crystal	symmetry	case	method	remark	result
Sr7Bi2F10(109)	I4/mmm	-	r²SCAN	-	γ_surf 0.49 J/m^2
Ni4ZnAl	C2/m	(100) surface, 15.3 Å film	r²SCAN	-	density of states N(E) averaged over approximately E_F ± 0.2 eV 0.867 states/eV per atom
HfZrSi4	Amm2	-	r²SCAN	-	volume 16.5 Å³/atom
CaTaRh	P4/nmm	-	r²SCAN	-	unscreened plasma energy of the conduction electrons 4.00 eV; minimum Drude plasma frequency over polarization directions 1.66 eV; lowest plasmon excitation energy 13.01 eV; percentage of solar radiation absorbed by an opaque slab 53 %; T_lum (film thickness 10 nm) 31 %; spectral width of the hyperbolic regime 0.06 eV
YPd2Zn10	Fmmm	-	r²SCAN	-	average QTAIM charge of Y 1.70 e; average QTAIM charge of Pd -0.72 e; average QTAIM charge of Zn -0.03 e
Bi2MgPtO6	P21/c	free carriers (electrons)	HSE06+SOC	-	maximum power factor divided by relaxation time at 300 K 11 ×10¹⁰ W/(m K² s); maximum power factor divided by relaxation time at 600 K 31 ×10¹⁰ W/(m K² s); maximum power factor divided by relaxation time at 900 K 47 ×10¹⁰ W/(m K² s)
AcPuTe2	R-3m	-	r2SCAN+rVV10	-	E_f -1.62 eV/atom
Mo2O3	R-3c	uniaxially strained by +0.5% along [11-20]	HSE	-	volume 10.3 Å³/atom
TiVGa2	P4/mmm	-	r²SCAN	-	N_3d(E_F) of Ti in states/(eV·Ti atom) 0.55; N_3d(E_F) of V in states/(eV·V atom) 0.72; N_4s(E_F) of Ga in states/(eV·Ga atom) 0.006; N_4p(E_F) of Ga in states/(eV·Ga atom) 0.10
Ta2VS6	Cm	-	r2SCAN+rVV10	-	elastic stiffness constant C11 189 GPa; elastic stiffness constant C12 55.6 GPa; elastic stiffness constant C13 7.5 GPa; elastic stiffness constant C22 188 GPa; elastic stiffness constant C23 7.5 GPa; elastic stiffness constant C33 45.0 GPa
Li2YBiTe4	P2/m	-	r2SCAN+rVV10 shifted to the HSE06 gap	-	computed absorption onset relative to the band gap 0.39 eV; direct optical absorption onset E_onset at 10 μm⁻¹ 2.45 eV; α_dir(589 nm) 0.40 per μm; ideal solar cell efficiency for a 0.5 μm thick absorber with direct absorption only 15.8 %
AgNi(CO3)2(11-1)	C2/c	O termination above O and Ag, from the bulk band edges	r2SCAN+U	-	E_vac − E_CBM 6.36 eV
Sr2LaSe3	C2/m	-	r2SCAN+rVV10	-	ρλ product along the least favorable axis 31.9 ×10⁻¹⁶ Ω m²
RbCdFe2Br8	C2/m	-	r2SCAN+U+rVV10	-	computed E_gap 0.00 eV
CuCd2TeO6	C2/m	-	r²SCAN	-	Cu spin moment magnitude (with SOC) 0.66 μ_B
monoclinic ZnWO4	-	uniaxially strained by +2% along [010]	GGA-PBEsol	-	lowest optical phonon frequency at Γ (imaginary shown as negative) 83.92 1/cm
NbMo	Pm-3m	-	PET-OMat-S (machine-learned potential)	-	E_f -0.09 eV/atom
Li3MgNiZn3P4	P-43m	double counting: fixed, kelvin: 600	PBEsol+DMFT at 600 K with a fixed double counting	-	proportion of states on the magnetic ions at the poorer edge of the DMFT band gap, defined as 0 if the gap is absent or set by a broad band 47 %
Hf4SnS10	C2/m	sheet, 2 layers	MS1	-	E_vac − E_CBM 5.33 eV
TiMnGa	I4mm	-	HSE	-	elastic modulus C13 123.7 GPa; elastic modulus C33 202.2 GPa; elastic modulus C44 124.8 GPa; ν_VRH 0.247; polycrystalline longitudinal sound velocity 6.552 km s⁻¹; speed of sound (shear waves, polycrystal) 3.798 km s⁻¹
K2GaF5	P4/mmm	-	SG4	-	computed E_gap 5.76 eV
Pnma GdScO3(001) on Immm CsS(011)	-	-	r2SCAN+rVV10	-	work of interfacial separation 0.541 J/m^2; shortest film–substrate distance 2.66 Å; interfacial dipole energy 2.69 eV
SrZnCl4	I41/a	-	HSE	-	ε_∞ 2.96; refractive index n 1.72; birefringence 0.018; electronic zero-frequency reflectivity R(0) 0.070; α_e 14.1 Å³ per formula unit
Sr2FeOsO6	Fm-3m	-	r2SCAN+U	-	occupation n_3d per Fe atom 5.7; band center ε_3d − E_VBM of occupied Fe states -6.94 eV; occupation n_5d per Os atom 5.3; band center ε_5d − E_VBM of occupied Os states -5.06 eV; occupation n_2p per O atom 5.1; band center ε_2p − E_VBM of occupied O states -4.13 eV
ThAu	Cmcm	(010) surface, ending in Th over Au	r²SCAN	-	γ_surf 1.00 J/m^2
2H-MoS2	P63/mmc	Rh-on-Mo substitution (Rh_{Mo})	r2SCAN+rVV10 with HSE06 band edges	-	ZPL (h⁺ capture at q = -1) 0.77 eV; lattice relaxation energy for hole capture by the -1 charge state 0.14 eV; mean energy of the phonons coupled to hole capture by a centre of charge -1 23 meV; lower limit of the Huang-Rhys parameter for hole capture at q = -1 6.1; classical barrier height E_b for nonradiative h⁺ capture at q = -1 0.72 eV; photoluminescence peak energy for radiative recombination of a valence-band hole with the defect in charge state -1 0.63 eV
Heusler MnCo2Si	Fm-3m	Hf-on-Co substitution (Hf_{Co}), site fraction 1/16	SOGGA11	doubtful: it includes the strain energy of another functional's geometry	substitution energy 1.50 eV
BaSnBi	Immm	-	r2SCAN+rVV10	-	wavelength of the dip in reflectivity 620 nm; R at the reflectance dip 40 %
WO3	P63/mcm	-	r²SCAN	-	electron density-of-states effective mass 0.45 m_0; CB effective density of states at 300 K 7.5e+18 cm⁻³; energy of the next conduction band above the lowest one 0.33 eV; hole effective mass 2.0 m_0; hole DOS effective mass 6.2 m_0; effective DOS N_v (T = 300 K) 3.9e+20 cm⁻³
glassy Ge0.73Ga0.18Ta0.09Ox	-	-	r2SCAN+rVV10	a learned potential made the glass; this method failed its lab check; its conductivities tend to be low	Allen-Feldman thermal conductivity at 300 K 0.559 W m-1 K-1; thermal diffusivity at 300 K 0.286 mm²/s
Ca2PtSn	P21/m	-	r²SCAN	-	elastic shear modulus 11.4 GPa; Young's modulus of elasticity 31.5 GPa; Poisson's coefficient ν 0.38; crystallographic density D_x 5.99 g/cm3; bulk modulus (K) 38.6 GPa
Fr2NaEuBr6	Fm-3m	-	r2SCAN+rVV10	-	electric field gradient (EFG) V_zz at bromine nuclei 8.65 ×10²¹ V/m²; EFG asymmetry parameter η at the Br site 0.24; unsigned quadrupole coupling constant (QCC) of Br 64.6 MHz; maximum bromine nuclear quadrupole resonance (NQR) frequency 32.6 MHz